First-principles data

We ran DFT-PBEsol on cubic TaPt3 (Fm-3m, No. 225) and found that its unit cell volume is 251.5 Å³, its number of atoms in the cell is 16 and its volume per atom is 15.72 Å³.
When tetragonal PbS (I4/mmm, No. 139) is calculated with r²SCAN+rVV10, the unit cell volume is 105.0 Å³ and the number of atoms in the cell is 4.
We ran SG4 on hexagonal Zr4AlC2As (P-6m2, No. 187) and found that its unit cell volume (8 atoms) is 132.0 Å³ and its volume per atom is 16.50 Å³.
We ran MACE-MPA-0+D3(BJ) (machine-learned potential) on tetragonal Ba2SnPbO6 (P4/mmm, No. 123) and found that its unit cell volume (10 atoms) is 152.8 Å³.
We ran DFT-PBEsol on tetragonal MoZn2Ga (P4/mmm, No. 123) and found that its unit cell volume (Z = 1) is 56.25 Å³ and its volume per atom is 14.06 Å³.
When hexagonal WN (P63mc, No. 186) is calculated with DFT-PBEsol, the unit cell volume (4 atoms) is 46.27 Å³.
When Na3PtMnO4 (Cmcm) is calculated with PBE+U, the unit cell volume (36 atoms) is 522.0 Å³.
When Sr2BaBN3 (P4/mmm) is calculated with PET-OMAD-S (machine-learned potential), the unit cell volume (Z = 1) is 129.1 Å³.
When orthorhombic NiSO4 (Cmcm, No. 63) is calculated with DFT-PBE, the unit cell volume is 266.9 Å³ and the number of formula units Z is 4.
We ran DFT-r2SCAN on trigonal BaCo2F6 (P-31m, No. 162) and found that its unit cell volume (9 atoms) is 140.7 Å³.
When hexagonal Ti4PbSiC2 (P-6m2, No. 187) is calculated with r²SCAN+SOC, the unit cell volume is 113.4 Å³ and the number of formula units Z is 1.
When tetragonal NaCo2As2 (I4/mmm, No. 139) is calculated with DFT-r2SCAN, the unit cell volume is 170.0 Å³ and the number of atoms in the cell is 10.